DFT results

crystal	symmetry	system	theory	VBM depth below vacuum [eV]
Nb2CuLaO7Br	P4/mmm, #123	(001) surface plane, outermost layer half a plane of CuBr, subsurface O, from the bulk band edges	hybrid DFT (HSE06)	7.8